Calculated properties

With HSE06 + SOC, we obtain for Pb3SnTe4 [Pm-3m] an intrinsic thermopower at room temperature of 6 μV K⁻¹, an intrinsic thermopower at 600 K of -35 μV K⁻¹ and an intrinsic thermopower at 900 K of -39 μV K⁻¹.